DFT results

RbPa2Br11 (I4/mcm) | r²SCAN+rVV10 | formation energy from the elements -1.60 eV atom⁻¹
Cd2SnGeP4 (I-4, #82) | r²SCANh | formation energy from the elements -0.18 eV atom⁻¹